First-principles data

chalcopyrite ZnGeSb2, mobile holes (h⁺) by HSE06 with spin–orbit coupling -> maximum S²σ/τ at 300 K for abs(S) ≥ 100 μV/K 4.0 ×10¹⁰ W/(m K² s), maximum S²σ/τ at 600 K for abs(S) ≥ 100 μV/K 12 ×10¹⁰ W/(m K² s), maximum S²σ/τ at 900 K for abs(S) ≥ 100 μV/K 30 ×10¹⁰ W/(m K² s)
half-Heusler HfPdSn, n-type carriers by r2SCAN with spin–orbit coupling (remark: The undoped crystal's own electrons and holes change the coefficient by 10 μV/K or more up to 10¹⁹ per cm³ at 600 K and up to 10²⁰ at 900 K, and the second set's often at heavier doping and lower temperature too. Those values hang on the gap, and on giving electrons and holes the same relaxation time. HSE06 gives these bands a gap of 0.57 eV) -> (PF/τ)_max (300 K) 13 ×10¹⁰ W/(m K² s), (PF/τ)_max (600 K) 36 ×10¹⁰ W/(m K² s), (PF/τ)_max (900 K) 63 ×10¹⁰ W/(m K² s)
Zn2Ti3O8 in C2/m, electrons by HSE06 with spin–orbit coupling -> (PF/τ)_max (300 K) 6.2 ×10¹⁰ W/(m K² s), (PF/τ)_max (600 K) 17 ×10¹⁰ W/(m K² s), (PF/τ)_max (900 K) 30 ×10¹⁰ W/(m K² s)
baryte (barium sulfate), mobile holes (h⁺) by r2SCAN with spin–orbit coupling (remark: The holes are so heavy that they may hop rather than move in bands, which the calculation assumes) -> (PF/τ)_max (300 K) 8.6 ×10¹⁰ W/(m K² s), (PF/τ)_max (600 K) 11 ×10¹⁰ W/(m K² s), (PF/τ)_max (900 K) 11 ×10¹⁰ W/(m K² s)
Sr2MgSb2 in Cmc21, electrons by r2SCAN with spin–orbit coupling -> (PF/τ)_max (300 K) 4.4 ×10¹⁰ W/(m K² s), (PF/τ)_max (600 K) 13 ×10¹⁰ W/(m K² s), (PF/τ)_max (900 K) 23 ×10¹⁰ W/(m K² s)
aragonite-type praseodymium borate, n-type carriers by DFT-HSE06 -> (PF/τ)_max (300 K) 14 ×10¹⁰ W/(m K² s), (PF/τ)_max (600 K) 27 ×10¹⁰ W/(m K² s), (PF/τ)_max (900 K) 34 ×10¹⁰ W/(m K² s)
Mg2ZrSnO6 in R3, electrons by r2SCAN with spin–orbit coupling -> (PF/τ)_max (300 K) 13 ×10¹⁰ W/(m K² s), (PF/τ)_max (600 K) 34 ×10¹⁰ W/(m K² s), (PF/τ)_max (900 K) 46 ×10¹⁰ W/(m K² s)
tungsten sulfoselenide (WSeS) in P-6m2, n-type carriers by HSE06 with spin–orbit coupling -> maximum S²σ/τ at 600 K for abs(S) ≥ 100 μV/K 17 ×10¹⁰ W/(m K² s), maximum S²σ/τ at 900 K for abs(S) ≥ 100 μV/K 33 ×10¹⁰ W/(m K² s)
Ag2HgSnSe2S2 in C2, electrons by HSE06 with spin–orbit coupling -> (PF/τ)_max (300 K) 1.2 ×10¹⁰ W/(m K² s), (PF/τ)_max (600 K) 3.5 ×10¹⁰ W/(m K² s), (PF/τ)_max (900 K) 6.4 ×10¹⁰ W/(m K² s)
Ba4AgSb3O12 in Im-3m, mobile holes (h⁺) by r2SCAN with spin–orbit coupling (remark: The undoped crystal's own electrons and holes change the coefficient by 10 μV/K or more up to 10¹⁹ per cm³ at 600 K and up to 10²⁰ at 900 K, and the second set's often at heavier doping and lower temperature too. Those values, of which some even have their sign reversed, hang on the gap, and on giving electrons and holes the same relaxation time. r2SCAN usually makes a gap too narrow. HSE06 gives these bands a gap of 1.23 eV) -> (PF/τ)_max (300 K) 13 ×10¹⁰ W/(m K² s), (PF/τ)_max (600 K) 31 ×10¹⁰ W/(m K² s), (PF/τ)_max (900 K) 37 ×10¹⁰ W/(m K² s)
cubic thallium iodide, n-type carriers by HSE06 with spin–orbit coupling -> (PF/τ)_max (300 K) 2.1 ×10¹⁰ W/(m K² s), (PF/τ)_max (600 K) 5.7 ×10¹⁰ W/(m K² s), (PF/τ)_max (900 K) 10 ×10¹⁰ W/(m K² s)
RhSeF in P3m1, mobile holes (h⁺) by r2SCAN with spin–orbit coupling (remark: The undoped crystal's own electrons and holes change the coefficient by 10 μV/K or more up to 10¹⁸ per cm³ at 900 K, and the second set's often at heavier doping and lower temperature too. Those values hang on the gap, and on giving electrons and holes the same relaxation time. r2SCAN usually makes a gap too narrow. HSE06 gives these bands a gap of 1.67 eV) -> (PF/τ)_max (300 K) 4.1 ×10¹⁰ W/(m K² s), (PF/τ)_max (600 K) 11 ×10¹⁰ W/(m K² s), (PF/τ)_max (900 K) 21 ×10¹⁰ W/(m K² s)
cadmium hexacyanoosmate(II) (Cd2Os(CN)6) in P-31m, n-type carriers by r2SCAN with spin–orbit coupling -> maximum S²σ/τ at 300 K for abs(S) ≥ 100 μV/K 3.4 ×10¹⁰ W/(m K² s)
Ba3V2Se8 in R-3m, n-type carriers by r2SCAN with spin–orbit coupling (remark: The undoped crystal's own electrons and holes change the coefficient by 10 μV/K or more up to 10¹⁹ per cm³ at 900 K, and the second set's often at heavier doping and lower temperature too. Those values, of which some even have their sign reversed, hang on the gap, and on giving electrons and holes the same relaxation time. r2SCAN usually makes a gap too narrow. HSE06 gives these bands a gap of 1.50 eV) -> (PF/τ)_max (300 K) 13 ×10¹⁰ W/(m K² s), (PF/τ)_max (600 K) 14 ×10¹⁰ W/(m K² s), (PF/τ)_max (900 K) 14 ×10¹⁰ W/(m K² s)
ordered Ba1.5Sr0.5MgSi2O7 in Cm, mobile holes (h⁺) by HSE06 with spin–orbit coupling (remark: The holes are so heavy that they may hop rather than move in bands, which the calculation assumes) -> (PF/τ)_max (300 K) 9.3 ×10¹⁰ W/(m K² s), (PF/τ)_max (900 K) 11 ×10¹⁰ W/(m K² s)
BaCaMgSb2 in Cmc21, n-type carriers by HSE06 with spin–orbit coupling -> maximum S²σ/τ at 600 K for abs(S) ≥ 100 μV/K 9.6 ×10¹⁰ W/(m K² s), maximum S²σ/τ at 900 K for abs(S) ≥ 100 μV/K 19 ×10¹⁰ W/(m K² s)